DFT results

At the r2SCAN level, Ni₁₀ScLa (Pmmm, No. 47) shows a V_zz at the La nucleus of 6.71 ×10²¹ V/m², an asymmetry parameter η of the La EFG tensor of 0.37, a magnitude of C_Q(La) of 33.4 MHz, a highest pure quadrupole resonance frequency of lanthanum of 7.06 MHz, a V_zz at the Sc nucleus of 3.95 ×10²¹ V/m² and an asymmetry parameter η of the Sc EFG tensor of 0.11. At the r2SCAN+rVV10 level, Cd₂SrCs₂Te₄ (C2/m, No. 12) shows a V_zz at the Cs nucleus of -2.14 ×10²¹ V/m², an asymmetry parameter η of the Cs EFG tensor of 0.23, a magnitude of C_Q(Cs) of 0.178 MHz, a highest pure quadrupole resonance frequency of cesium of 0.038 MHz, a V_zz at the Sr nucleus of 5.57 ×10²¹ V/m² and an asymmetry parameter η of the Sr EFG tensor of 0.04.